DFT results

Task: estimate the TASK result for Pb substituting for Sc (Pb_Sc) in rhombohedral Sc6TeO12 in R-3, no. 148 (1 out of 12).
Answer: total magnetization of the cell 1 Bohr magnetons and maximum atom-resolved spin moment 0.315 Bohr magnetons

Q: What does r2SCAN meta-GGA give for 6H-BaRuO3 in P63/mmc?
A: The imaginary dielectric function ε_2 (interband only) at 3 eV is 2.5 and the imaginary dielectric function ε_2 (interband only) at 5 eV is 3.8.

Task: estimate the r2SCAN meta-GGA result for monoclinic GeRu2O6 in P21/c, no. 14.
Answer: volume 10.2 Å³/atom

Q: What does r2SCAN meta-GGA give for orthorhombic TiTe in Pnma, no. 62?
A: The mean atoms-in-molecules (AIM) charge on Ti is 1.23 e and the mean atoms-in-molecules (AIM) charge on Te is -1.23 e.

Q: What does GAM give for hexagonal PbAt2 in P63mc, no. 186?
A: The effective mass of electrons is 0.21 m_0.

Task: estimate the r²SCAN+U shifted to the HSE06 gap result for tetragonal CaAcMo2O8 in I-4, no. 82.
Answer: calculated absorption onset energy minus bandgap 0.20 eV, photon energy hν at the 10 per micron onset of direct absorption 4.20 eV, direct optical absorption coefficient α at λ = 589 nm 0.96 per μm and ideal solar cell efficiency for a 0.5 μm thick absorber with direct absorption only 12.4 %

Q: What does r2SCAN meta-GGA give for hexagonal VWCo6 in P-6m2, no. 187?
A: The N(E_F) with SOC is 0.28 per eV per atom and the cohesive energy with SOC is 4.97 eV/atom.

Task: estimate the r2SCAN meta-GGA result for orthorhombic Y4GeSi3 in Pmm2, no. 25.
Answer: plasma frequency ω_p 3.76 eV, Fermi-surface rms average of v_F 5.09 ×10⁵ m/s, ρ_0λ product 18.4 ×10⁻¹⁶ Ω m², smallest principal plasma frequency 1.82 eV, ω_p,max 5.57 eV and resistivity × MFP along the best axis 8.21 ×10⁻¹⁶ Ω m²

Task: estimate the r2SCAN meta-GGA result for a sheet of CoPtSe4.
Answer: DOS within ~0.4 eV of E_F 0.736 states/eV per atom

Task: estimate the DFT (PBEsol) result for orthorhombic Sr2IrO3 in Immm, no. 71 (remark: without LO-TO splitting).
Answer: ω_max(Γ) 812 cm-1

Task: estimate the r²SCAN+rVV10 result for Fd-3m YIr2(110) on P21/c Ba2TiO4(10-1) (remark: this method failed a lab check: work of separation).
Answer: work of separation per unit area 1.68 J/m2

Task: estimate the r2SCAN meta-GGA result for orthorhombic PdPt3Ge2 in Pmc21, no. 26.
Answer: g(E_F) 0.17 per eV per atom